Calculated properties

When a (10$\bar{1}$1)-oriented surface of Pd$_3$Se$_2$ (space group R32, rhombohedral) is calculated with r²SCAN, the H adsorption energy (r2SCAN) is 0.21 eV, the S adsorption energy (r2SCAN) is 0.05 eV and the E$_{ads}$(H) − E$_{ads}$(S) (r2SCAN) is 0.16 eV.